Calculated properties

## tetragonal Cd2Fe3Ti (space group P4/mmm, tetragonal)
PET-OMat-S (machine-learned potential) results
cell volume: 92.23 Å³
number of formula units Z: 1
volume per atom: 15.37 Å³